First-principles data

crystal  space group  theory  remark  enthalpy of formation [eV atom⁻¹]  expt.
KGe₃As₃  Pnma  r²SCANh  -  -0.26  -
InGa₃Sb₄  P4̄3m  r2SCAN  -  -0.22  -
MgZrTc4  P63mc  r2SCAN  -  -0.17  -
CdHfZn₄  P6/mmm  PBEsol  -  -0.16  -
CrB-type yttrium monosilicide  Cmcm  r2SCAN  -  -0.90  formation enthalpy -135 kJ/mol (298 K)
TaAlN  P4/nmm  r2SCAN  -  -0.67  -
GaRhMoO6  P42nm  r2SCAN  -  -1.71  -
SbNbO4  Cmc21  r2SCAN  -  -2.31  -
MgTiMo(PO₄)₃  R3c  r²SCAN+U  -  -2.67  -
CsIn5S8  C2/m  r2SCAN  -  -0.90  -
Ni₁₃Zn₃  Amm2  r2SCAN  -  -0.07  -
Cd2SnSSe2  P3m1  AM05  doubtful: it includes the strain energy of another functional's geometry  -0.40  -
InGa₃AsSb₃  Cm  LDA  -  0.02  -
NaSr2InI6  R3  r²SCAN+rVV10  -  -1.52  -
ZrRuFeSn  F4̄3m  AM05  -  -0.44  -
Sr₂Cu₃O₂Se₂  I4/mmm  r2SCAN  -  -1.48  -
C15H18O2  P-1  r²SCAN+rVV10  -  -0.17  -
BiSc₄Te₃  I4/mmm  r2SCAN  -  -1.17  -
CaCo₂O₄  Pmmn  r²SCAN+U  -  -1.88  -
Rb₃YBr₆  R3̄  HSE06  -  -2.07  -
yttrium oxycyanamide  P3̄m1  HSE06  -  -2.27  -
PrHo₃S₆  P2₁/m  r2SCAN  -  -2.42  -
Hf4V2Ga3C3  C2/c  r2SCAN  -  -0.74  -
NdCr₂B₆  Immm  r2SCAN  -  -0.52  -
InGaScAsS3  Cm  PET-MAD-S 1.6 (machine-learned potential)  -  -0.97  -
TaNiP  P6₃/mmc  SCAN  -  -0.64  -
ScNb₂Pt₆Ni₃  C2/m  vdW-DF-cx  doubtful: it includes the strain energy of another functional's geometry  -0.64  -
MgAg₂GeSe₄  I4̄  rMS-RPBEl  doubtful: it includes the strain energy of another functional's geometry  -0.41  -
Cs₂Sc₄O₇  C2/m  r²SCAN+rVV10  -  -3.34  -
CdGa4Bi4S  R3m  PBEsol  -  -0.07  -
BaAcTcN₄  P2₁/m  r2SCAN  -  -0.96  -
ZnNb₅S₁₂  P2/c  r²SCAN+rVV10  -  -1.01  -